Calculated properties

With DFT-r2SCAN, we obtain for a film of BiTi on ZrO2 (remark: a learned potential made the glass; this method failed a lab check: effective work function on HfO₂) a Φm,eff of 3.911 eV. With DFT-r2SCAN, we obtain for a film of Lu3Au on HfO2 (remark: a learned potential made the glass; this method failed a lab check: effective work function on HfO₂) a Φm,eff of 3.32 eV.